Calculated properties

In2Te3 (Imm2, #44) by r2SCAN+rVV10 => energy relative to the F-43m structure -47.22 meV/atom